Calculated properties

Q: What does r2SCAN give for SrMgHgF6 (P-31c)?
A: The energy above the ground-state hull is 61 meV per atom, the atomisation energy per atom is 4.20 eV/atom, the volumetric mass density is 5.10 g/cm^3 and the DFT+SOC formation energy is -3.162 eV/atom.

Task: estimate the r²SCAN+U result for Fe3O4 (Imma).
Answer: NV (300 K) 1e+20 per cm³, valence-band separation Ev1 − Ev2 within the VBM spin channel 0.00 eV and absolute energy difference between the majority- and minority-spin VBMs 0.94 eV

Task: estimate the r2SCAN result for Y2Ni2Ir (C2/c).
Answer: interband part of Im ε(ω) at a photon energy of 0.5 eV 76, interband part of Im ε(ω) at a photon energy of 0.75 eV 53, interband part of Im ε(ω) at a photon energy of 1 eV 38, interband part of Im ε(ω) at a photon energy of 1.25 eV 30, interband part of Im ε(ω) at a photon energy of 1.5 eV 28 and interband part of Im ε(ω) at a photon energy of 2 eV 23

Q: What does r2SCAN give for SrHgF6 (R-3m)?
A: The formation enthalpy is -2.20 eV/atom.

Task: estimate the PET-OMAD-S (machine-learned potential) result for CaHSBr (P63mc).
Answer: formation enthalpy -1.41 eV/atom

Task: estimate the r²SCAN+rVV10 result for Zr2AsSe6 (C2/m).
Answer: zirconium 4d density of states at the Fermi energy per eV per zirconium atom 0.21, arsenic 4s density of states at the Fermi energy per eV per arsenic atom 0.31, arsenic 4p density of states at the Fermi energy per eV per arsenic atom 0.041 and selenium 4p density of states at the Fermi energy per eV per selenium atom 0.51

Q: What does r2SCAN give for EuBeH4 (Pnma)?
A: The μ_0M_s is 1.39 T.

Task: estimate the r2SCAN result for Ag2HfSiO5 (I4/mmm).
Answer: volumetric mass density 7.14 g/cm^3, decomposition energy ΔEd (compound minus competing phases) 290 meV per atom and atomisation energy per atom 5.50 eV/atom

Task: estimate the r2SCAN result for Cr2VSe4 (C2/m).
Answer: asymptotic Curie temperature 122 K

Task: estimate the r2SCAN result for CeCuAsH (P-3m1).
Answer: solar energy absorption of an opaque layer 56 %, daylight transmittance of a 10 nm film 24 %, spectral width of the hyperbolic regime 0.00 eV and average interband ε₂ between 800 and 2500 nm 8.4

Task: estimate the r2SCAN result for Cr4GeS8 (F-43m).
Answer: chromium phonon band centre 230 1/cm, germanium phonon band centre 195 1/cm and sulfur phonon band centre 269 1/cm

Task: estimate the r2SCAN result for SrCoIrB2 (I-4m2).
Answer: principal EFG component Vzz at the B site 1.26 ×10²¹ V/m², electric field gradient asymmetry η at the boron nucleus 0.46, magnitude of the B quadrupole coupling constant 1.24 MHz and highest B NQR frequency 0.641 MHz

Q: What does r²SCAN+rVV10 give for Ti2InC (P63/mmc)?
A: The cohesive energy is 5.86 eV/atom.

Task: estimate the r²SCAN+rVV10 result for R-3m LiCoO2(0001)/P63/mmc MoTe2(0001).
Answer: work of interfacial separation 0.505 J m-2, shortest interfacial contact distance 2.83 Å and interface dipole Δ -2.18 eV

Q: What does r²SCAN+rVV10 give for chalcopyrite CdGeAs2 (I-42d) (evaluated at temperature T = 300 K)?
A: The κL is 6.7 W/(m·K), the lattice thermal conductivity κ_pure of isotopically pure material is 6.8 W/(m·K), the κL at 100 nm grain size is 2.9 W/(m·K), the thermal diffusivity of the lattice is 4.3 mm²/s, the constant-volume volumetric heat capacity ρc_v is 1.57 MJ/(m³ K) and the heat-capacity-weighted anharmonic linewidth (% of frequency) is 1.4.
In the lab, it shows a thermal conductivity of 4.8 W/(m K).

Task: estimate the rVV10 result for CSe2 (R-3c) (pressure: 1 GPa).
Answer: computed Eg^dir 1.730 eV

Task: estimate the PBEsol result for Ni2Pd2Au (Pmmm) ((1+1) SL).
Answer: volumetric mass density 12.96 g/cm^3, average nearest-neighbour interatomic distance 2.611 Å, lattice constant a 2.736 Å, b-axis lattice constant 3.522 Å, unit-cell parameter c 14.02 Å and average bond length from Ni to its 11 closest atoms 2.630 Å

Q: What does HSE06 give for CaBe11Se12 (P-31m)?
A: The total magnetic moment per atom is 0.00 μB per atom.

Task: estimate the r2SCAN result for SrTaO2N (Cc).
Answer: first-neighbor distance r(Ta–N) 1.89 Å, first-neighbor distance r(Ta–O) 1.99 Å and first-neighbor distance r(Sr–O) 2.56 Å

Q: What does r2SCAN give for Cs2RbPu3F12 (R-3m)?
A: The energy above the ground-state hull is 130 meV per atom, the atomisation energy per atom is 4.89 eV/atom, the volumetric mass density is 5.03 g/cm^3 and the DFT+SOC formation energy is -3.621 eV/atom.

Task: estimate the r²SCAN+U result for MnHf(BO3)2 (R-3).
Answer: K0 149 GPa

Q: What does HSE06 + SOC give for Cu2HgSnSe2S2 (Fmm2)?
A: The Seebeck coefficient S of the undoped material at 300 K is -702 uV/K, the Seebeck coefficient S of the undoped material at 600 K is -330 uV/K and the Seebeck coefficient S of the undoped material at 900 K is -206 uV/K.

Q: What does HSE06 give for interstitial F in amorphous SiO2 (mean over sites) (remark: this method missed its lab check; a learned potential made the glass; HSE06 spreads holes too much in silica; only 3 of 6 sites gave a value)?
A: The vertical charge transition level above the VBM, charge 0 to -1 is 5.06 eV and the 0 → -1 charge transition level below the conduction band bottom, atoms fixed in the relaxed structure of charge state 0 is 2.45 eV.

Task: estimate the r2SCAN result for Ag2CdSiS4 (Pc).
Answer: shear modulus of elasticity 16 GPa and E-modulus 44 GPa

Task: estimate the r2SCAN result for MnRh2Al8 (Immm).
Answer: formation enthalpy -0.56 eV/atom

Q: What does r2SCAN give for YCuS2 (P212121)?
A: The stiffness matrix element C11 is 111 GPa, the stiffness matrix element C12 is 60.8 GPa, the stiffness matrix element C13 is 66.9 GPa, the stiffness matrix element C22 is 112 GPa, the stiffness matrix element C23 is 55.0 GPa and the stiffness matrix element C33 is 128 GPa.

Q: What does r2SCAN give for LiTlGeF6 (P312)?
A: The number of electrons in occupied 4p states per Ge atom is 0.7, the germanium 4p band centre (filled states only, valence band top at zero) is -5.00 eV, the number of electrons in occupied 2p states per F atom is 5.6 and the fluorine 2p band centre (filled states only, valence band top at zero) is -2.99 eV.

Q: What does r²SCAN with HSE06 band edges give for a Sc-on-Sr antisite defect in SrSc2(SeO3)4 (P-1) (in the growth limit that most favours this defect)?
A: The formation energy at the VBM for charge state +1 is -0.52 eV, the formation energy at the VBM for charge state 0 is 2.93 eV and the formation energy at the VBM for charge state -1 is 5.75 eV.

Q: What does r²SCAN+rVV10 give for Pt2InSe3 (P-3m1)?
A: The formation enthalpy is -0.51 eV/atom.

Task: estimate the r2SCAN result for Ba6Pt2Se (R3).
Answer: density of electronic states at εF 0.75 per eV per atom

Task: estimate the r2SCAN result for Sr2Ga7Sn (P-4m2).
Answer: density of electronic states at εF 0.25 per eV per atom

Q: What does r2SCAN give for TiFeRh4Zn2 (P4/mmm)?
A: The density of electronic states at εF is 0.18 per eV per atom.